DFT results

trigonal Ba3Ga2In2Pt4 in P-3m1 was studied in r²SCAN, where its Ba 5d PDOS at EF (states/eV/Ba atom) equals 0.47, its Pt 5d PDOS at EF (states/eV/Pt atom) equals 0.21, its In 5s PDOS at EF (states/eV/In atom) equals 0.059, its In 5p PDOS at EF (states/eV/In atom) equals 0.43, its Ga 4s PDOS at EF (states/eV/Ga atom) equals 0.064 and its Ga 4p PDOS at EF (states/eV/Ga atom) equals 0.90. Within GW (G₀W₀@r2SCAN), half-Heusler RuSbV is found to have a theoretical direct band gap of 1.33 eV, a quasi-particle pole strength at the valence band top of 0.72, a quasiparticle weight at the conduction band minimum of 0.67 and a theoretical direct gap Eg,dir with spin-orbit coupling included of 1.23 eV. Within PBEsol0, monoclinic C3H9Br2IO in C2/c (remark: doubtful: the k-points may have missed a band edge, or a crossing of bands) is found to have a theoretical smallest direct gap of 4.111 eV. Within r²SCAN, rhombohedral AlN5Sc2Y2 in R3m (uniaxial ε_[1-100] = +2%, ε⊥ = 0) (remark: without LO-TO splitting) is found to have a highest phonon wavenumber at q = 0 (without LO–TO splitting) of 652 cm^-1. Within r²SCAN, cubic AuCaLaPd in F-43m (remark: metallic, and in good metals electrons carry most of the heat) is found to have a carrier thermal conductivity at room temperature according to the Wiedemann–Franz law of 30 W/(m K), a Pugh's ductility index (B/G) of 2.98, a longitudinal wave velocity of 3.46 km s⁻¹, a transverse acoustic velocity of 1.67 km s⁻¹, a Debye sound velocity vD of 1.87 km s⁻¹, a TD of 193 K and a κph,min of 0.45 W/(m K). Within r²SCAN, Ca2(SO3)2·H2O in Pbcn is found to have an electron Fröhlich parameter αe of 6.46 and an average LO phonon energy of 51 meV. Within PBEsol, monoclinic BCNi2 in Pm is found to have a D(E) averaged from about 0.4 eV below to about 0.4 eV above EF of 0.494 states/eV per atom. Within r²SCAN, rhombohedral Ba3C2Pd7 in R-3m is found to have a density ρ of 8.79 g/cm³, an energy relative to the most stable decomposition products of 289 meV per atom, an energy of cohesion of 4.38 eV per atom and a total DOS at the Fermi energy of 0.16 per eV per atom.